First-principles data

- monoclinic C15H16O4 (P2_1): r2SCAN+rVV10 E_above_hull 217 meV atom⁻¹, energy of cohesion 4.92 eV per atom, density ρ 1.37 g/cm^3
- orthorhombic Cs2As2P (Fmmm): PET-OMat-S (machine-learned potential) formation energy -0.45 eV per atom
- rhombohedral ordered CdTe0.5S0.5 (R3m), conduction-band electrons: r2SCAN+SOC (remark: The undoped crystal's own electrons and holes change the coefficient by 10 μV/K or more up to 10¹⁸ per cm³ at 600 K and up to 10¹⁹ at 900 K, and the second set's often at heavier doping and lower temperature too. Those values hang on the gap, and on giving electrons and holes the same relaxation time. r2SCAN usually makes a gap too narrow. HSE06 gives these bands a gap of 0.59 eV) thermoelectric power at room temperature and a carrier density of 1e+18 cm⁻³ -214 μV K⁻¹, thermoelectric power at room temperature and a carrier density of 1e+19 cm⁻³ -79 μV K⁻¹, thermoelectric power at room temperature and a carrier density of 1e+20 cm⁻³ -26 μV K⁻¹
- rhombohedral Co6AgAl (R-3m), double counting: fixed, bands: r2scan, kelvin: 600: r2SCAN+DMFT at 600 K with a fixed double counting, paramagnetic energy gap from paramagnetic DMFT 0.0 eV, maximum single-axis long-lived local moment of the paramagnetic phase from DMFT 1.02 μB, maximum instantaneous local moment along a single axis (DMFT) 1.64 μB
- spinel Ni3O4: r2SCAN+U interband ε_2 at 3 eV 2.4, interband ε_2 at 5 eV 3.8
- c-In2O3, substitutional magnesium on the indium site neighboring substitutional zinc on the indium site (Mg_In–Zn_In): r2SCAN (remark: the host may rearrange around Mg_In–Zn_In(+1); the host may rearrange around Zn_In(+1)) E_b (positive means attraction) for Mg_In (q = 0) + Zn_In (q = +1) → (Mg_In–Zn_In) (q = +1) 0.94 eV
- tetragonal Ba2MgAu4Ga3 (P-4m2): r2SCAN computed band-gap energy (incl. SOC) 0.00 eV
- CuV2O6 (P-1), (101) surface: r2SCAN+U VBM depth below vacuum 7.40 eV
- tetragonal MgGeP2 (P-4m2), at 600 K: r2SCAN lattice thermal conductivity (κ_l) along [100] 16 W/m·K, κ_L along b 16 W/m·K, lattice thermal conductivity along the c axis 10 W/m·K
- tetragonal ordered BeSn0.5Si0.5P2 (I-4), hole-type charge carriers: HSE06+SOC thermoelectric power at 600 K and a carrier density of 1e+18 cm⁻³ 573 μV K⁻¹, thermoelectric power at 600 K and a carrier density of 1e+19 cm⁻³ 377 μV K⁻¹, thermoelectric power at 600 K and a carrier density of 1e+20 cm⁻³ 200 μV K⁻¹, thermoelectric power at 600 K and a carrier density of 1e+21 cm⁻³ 82 μV K⁻¹
- orthorhombic KY(TeO3)2 (Pnma), on the r2SCAN structure: G0W0 from r2SCAN computed VBM–CBM gap 5.29 eV
- cubic Bi12RuO20 (I23): r2SCAN average volume per atom 16.2 Å³/atom